1. TiAl10Ba3O20 (C2/m): r2SCAN meta-GGA hole mass (at 24° from [101]) 2.8 m_e, hole mass (along b) 6.0 m_e, hole mass (at 25° from c) 8.0 m_e
2. NaTlNiF6 (P-31c): r2SCAN+U hole mass (in the ab plane) 20 m_e
3. CuSbP2O8 (P2_1/m): r2SCAN meta-GGA hole mass (along b) 0.86 m_e, hole mass (along a) 3.4 m_e, hole mass (normal to the ab plane) 32 m_e
4. C12H14Cl2N2Zn (C2/c): r2SCAN+rVV10 hole mass (along b) 1.7 m_e, hole mass (at 4° from the normal to the bc plane) 20 m_e
5. ThSrNa2Cl8 (P2/m): r2SCAN+rVV10 hole mass (at 8° from [101]) 1.7 m_e, hole mass (at 7° from [10−1]) 18 m_e
6. RhPbCsCl6 (P312): r2SCAN+rVV10 hole mass (in the ab plane) 26 m_e, hole mass (along c) 8.5 m_e
7. Pu3NpCs4Se8 (R-3m): r2SCAN+rVV10 hole mass (in the ab plane) 4.6 m_e
8. ScBi2NaO6 (R3): r2SCAN meta-GGA hole mass (in the ab plane) 6.7 m_e, hole mass (along c) 0.72 m_e
9. SnPdS4 (P2/m): r2SCAN+rVV10 hole mass (at 8° from c) 0.49 m_e, hole mass (along b) 2.3 m_e, hole mass (at 8° from the normal to the bc plane) 4.1 m_e
10. K3GeSe3 (C2/m): r2SCAN+rVV10 hole mass (at 7° from the normal to the ab plane) 0.64 m_e, hole mass (along b) 1.5 m_e, hole mass (at 7° from a) 7.7 m_e
11. Bi2PbK7B15O30 (R32): r2SCAN meta-GGA hole mass (in the ab plane) 1.5 m_e, hole mass (along c) 1.6 m_e
12. Tl2MgSe2O6 (R-3m): r2SCAN meta-GGA hole mass (in the ab plane) 2.0 m_e, hole mass (along c) 0.92 m_e
13. BiAg2Na4P (Amm2): r2SCAN meta-GGA hole mass (along a) 0.41 m_e, hole mass (along b) 0.60 m_e, hole mass (along c) 1.5 m_e
14. Tl2TeAt4 (I4/mmm): r2SCAN+rVV10 hole mass (in the ab plane) 2.2 m_e, hole mass (along c) 1.1 m_e
15. SnCrO4 (P2_1/c): r2SCAN+U hole mass (at 16° from c) 2.1 m_e, hole mass (along b) 2.2 m_e, hole mass (at 16° from the normal to the bc plane) 7.0 m_e
16. ScNa3Si2O7 (Pnma): r2SCAN meta-GGA hole mass (along c) 1.4 m_e, hole mass (along a) 1.7 m_e, hole mass (along b) 30 m_e
17. GaBrCl (C2/m): r2SCAN+rVV10 hole mass (at 18° from [10−1]) 0.56 m_e, hole mass (at 17° from [101]) 2.4 m_e, hole mass (along b) 5.4 m_e
18. NaAtO2F2 (Cmcm): r2SCAN meta-GGA hole mass (along c) 0.80 m_e, hole mass (along a) 23 m_e
19. AlRb2CsSb2 (Ibam): r2SCAN+rVV10 hole mass (along a) 0.55 m_e, hole mass (along c) 0.65 m_e, hole mass (along b) 7.9 m_e
20. Fe2NiBr6Cl2 (P-3): r2SCAN+U+rVV10 hole mass (in the ab plane) 1.6 m_e, hole mass (along c) 22 m_e
21. BaAlH5 (Pna21): r2SCAN meta-GGA hole mass (along b) 0.59 m_e, hole mass (along a) 0.88 m_e, hole mass (along c) 0.99 m_e
22. C11H15ClN2O3S (P-1): r2SCAN+rVV10 hole mass (at 15° from a) 16 m_e
23. Na2S2O5 (P2_1/c): r2SCAN meta-GGA hole mass (along b) 32 m_e, hole mass (at 4° from [10−1]) 37 m_e
24. CaBaF4 (I4_1/amd): r2SCAN meta-GGA hole mass (in the ab plane) 2.8 m_e